| formula | symmetry | method | result |
|---|---|---|---|
| CsCuO2 | Cmcm | r²SCAN | unit cell volume 350.7 Å³; number of formula units Z 4 |
| BaMgSi | P4/nmm | rev-vdW-DF2 | cell volume V (6 atoms) 166.5 Å³ |
| GaN7Sc6 | Immm | HSE06 | cell volume V 309.4 Å³; number of formula units Z 2 |
| Al2ScTe4 | Imma | PET-MAD-S 1.6 (machine-learned potential) | unit cell volume (Z = 4) 827.1 Å³; volume per atom 29.54 Å³ |
| Ga2GeNa2S6 | Fdd2 | LAK | unit cell volume (Z = 8) 2116 Å³ |
| Cu2SbTe4Y | P2/m | PBEsol | unit cell volume (8 atoms) 218.5 Å³ |
| BaNi2Ru3 | P6/mmm | PBEsol | unit cell volume (Z = 1) 97.36 Å³ |
| CaInIr | Pnma | r²SCAN | unit cell volume (12 atoms) 261.7 Å³ |
| Al2F8Sr | Cmmm | r2SCAN+rVV10 | unit cell volume 303.8 Å³; number of atoms in the cell 22 |
| Co3CrV4 | P4/mmm | SevenNet-l3i5 (machine-learned potential) | unit-cell volume (8 atoms) 96.72 Å³ |
| rock-salt CaS | Fm-3m | PBE | cell volume 187.0 Å³; number of formula units Z 4 |
| CuInMnPd | F-43m | r²SCAN | volume of the unit cell (16 atoms) 249.3 Å³; volume per atom 15.58 Å³ |
| Bi2Te3 | R-3m | PET-OMAD-S+D3(BJ) (machine-learned potential) | unit cell volume (hexagonal axes, Z = 3) 473.2 Å³ |
| B2FeMo2 | P4/mbm | r²SCAN | conventional cell volume (10 atoms) 105.2 Å³ |
| B2CV2 | Cmcm | PBE | cell volume 164.0 Å³; number of atoms in the cell 20; volume per atom 8.200 Å³ |
| AsGa | - | GFN1-xTB (tight binding) | unit cell volume 192.8 Å³; number of formula units Z 4 |